First-principles data

Compound & Space group & Method & Formation energy per atom [eV atom⁻¹] \\
\hline
ordered NaBr$_{0.5}$Cl$_{0.5}$ & No. 166 & GGA-PBE & -1.71 \\